Q: What does HSE06 give for germanium disulfide (#43)?
A: The volume of the conventional unit cell (Z = 24) is 2077 Å³.

Q: What does rigid-ion Morse (force field) give for GeLi4Mg2O8Si (#6)?
A: The unit-cell volume (16 atoms) is 170.4 Å³.

Task: estimate the PBEsol result for GeO2Zn (#26).
Answer: unit-cell volume 121.2 Å³, number of formula units Z 2 and volume per atom 15.15 Å³

Q: What does r2SCAN give for PtTm3 (#62)?
A: The unit cell volume (Z = 4) is 415.4 Å³.